DFT results

(01-12)-oriented delafossite AgInO2 surface in R-3m, #166 | DFT-r2SCAN | surface formation energy 0.78 J m-2
La2PdPt3As4 in P-4m2, #115 | DFT-r2SCAN | CIELAB lightness L* 73 | CIELAB a* -1 | b* coordinate in CIELAB colour space -1 | CIE 1976 a,b chroma 2
La2ZnPtO6 in R-3, (11-20) surface, 8.5 Å film | DFT-r2SCAN | surface formation energy 1.34 J m-2
Pt3Au5 in P2/m, #10 | DFT-r2SCAN | unscreened Drude plasma energy 6.84 eV | smallest principal value of unscreened ħω_p 6.43 eV | localised surface plasmon Q factor (−ε1/ε2) for 633 nm light 0.77 | total solar absorptance of an opaque surface 28 % | visible transmittance T_vis at a film thickness of 10 nm 28 % | spectral width of the hyperbolic regime 0.00 eV
LiTlZrF6 in P312, #149, -1.5% biaxial strain parallel to (0001) | PBEsol0 | computed energy gap 7.42 eV
trirutile Ta2VO6, Ta 4f7/2 level | DFT-HSE06 | EB measured from E_VBM 25.23 eV
Ag2MgGeSe4 in I-4, #82 | r2SCAN + SOC (remark: The undoped crystal's own electrons and holes change the coefficient by 10 μV/K or more up to 10¹⁸ per cm³ at 900 K, and the second set's often at heavier doping and lower temperature too. Those values hang on the gap, and on giving electrons and holes the same relaxation time. r2SCAN usually makes a gap too narrow. HSE06 gives these bands a gap of 1.54 eV) | Sa (undoped, 600 K) -640 μV/K | Sa (undoped, 900 K) -440 μV/K | thermoelectric power of the undoped crystal parallel to the c axis at 600 K -619 μV/K | thermoelectric power of the undoped crystal parallel to the c axis at 900 K -435 μV/K
Hf4Au2CN in P-3m1 | DFT-r2SCAN | elastic constant C11 289 GPa | elastic constant C12 121 GPa | elastic constant C13 117 GPa | elastic constant C33 319 GPa | elastic constant C44 57.5 GPa | elastic constant C14 -10.5 GPa
AgBS2O8 in P4/ncc | DFT-r2SCAN | sulfur electric field gradient (Vzz) -6.63 ×10²¹ V/m² | ηQ(S) 0.82 | magnitude of CQ(S) 11.1 MHz | maximum sulfur nuclear quadrupole resonance (NQR) frequency 6.15 MHz
KLi2Bi in Pmmn, #59 | r2SCAN+rVV10 shifted to the HSE06 gap | computed E_onset − Eg 0.53 eV | photon energy hν at the 10 per micron onset of direct absorption 2.32 eV | linear absorption coefficient (direct transitions, 589 nm) 7.0 per μm | limiting efficiency of a 0.5-micrometre-thick solar cell based on the direct absorption spectrum 20.8 %
SrY2O4 in Cmcm | r2SCAN + SOC | spin-orbit-induced spin splitting in the valence band 0.00 meV | k-linear spin-splitting coefficient of the valence band 0.00 eV Å | spin-splitting energy ΔE (CB) 0.00 meV | spin-splitting coefficient αCB 0.00 eV Å
CaScGa in P4/nmm, #129 | DFT-r2SCAN | bulk resistivity times mean free path along the axis where the product is largest 450 ×10⁻¹⁶ Ω m²
LaNiGa2Al4 in P4/mmm, #123 | DFT-r2SCAN | closest Ga–Ga contact distance 2.44 Å | shortest Ni–Al bond length 2.48 Å | shortest La–Ga bond length 3.21 Å
ScZrFe4 in F-43m, #216 | r2SCAN, harmonic | lowest Γ-point optical phonon frequency (r2SCAN, negative if imaginary) 175 cm^-1 | maximum Γ-point phonon frequency ω_max (r²SCAN, no non-analytic term correction) 323 cm^-1 | lowest r2SCAN phonon frequency at zone-boundary points q = G/2 (negative if imaginary) 122 cm^-1 | most negative vibrational frequency with the r2SCAN meta-GGA (0 if all frequencies are real) 0 cm^-1 | phonon cutoff frequency from r2SCAN 323 cm^-1 | average phonon frequency (r2SCAN) 206 cm^-1
AgZn3InS5 in P1, #1, at 2 GPa | DFT-PBEsol (remark: doubtful) | ε(0) 9.4
CoS2(100)/SiS2(010) junction | r2SCAN+rVV10 (remark: this method failed a lab check: work of separation) | ideal work of separation 0.431 J m-2
HfTiN in I41md, #109 | DFT-r2SCAN | shear modulus 103.6 GPa | modulus of elasticity 262 GPa
cotunnite-type CaH2, In(Ca) | r2SCAN with HSE06 band edges (remark: further charges may be stable) | (+1/-1) CTL above the VBM 2.42 eV | (+1/-1) CTL below the CBM 1.63 eV
BaMg2P2 in P-3m1, #164 | HSE06 + SOC | σa/τ (undoped, 900 K) 0.00032 ×10¹⁸ per Ω m s | intrinsic σ/τ along c at 900 K 0.00012 ×10¹⁸ per Ω m s
Pd2Pt7AuAg in Cm, #8 | DFT-PBEsol | density of states within about 0.4 eV of the Fermi energy 1.294 states/eV per atom
PbCd3Se2Te2 in Cm, #8 | DFT-PBEsol | ΔEf -0.39 eV atom⁻¹
C9H24CoNP2S in P-1, #2 | r2SCAN+rVV10 shifted to the HSE06 gap | n(589 nm) at 28° from the a axis 1.74 | RI at 589 nm (vibration direction 25° from b) 1.75 | refractive index (589 nm, 52° from c) 1.89
Sr2Mg12Al7 in P-3, #147 | DFT-r2SCAN | bulk resistivity times mean free path along the axis where the product is largest 23.5 ×10⁻¹⁶ Ω m²
LiPd2Sn in Fm-3m | DFT-r2SCAN | unscreened Drude plasma energy 7.63 eV | position of the lowest plasmon resonance 12.51 eV | localised surface plasmon Q factor (−ε1/ε2) for 633 nm light 1.8 | total solar absorptance of an opaque surface 26 % | visible transmittance T_vis at a film thickness of 10 nm 59 % | interband ε2 averaged over 800–2500 nm 5.5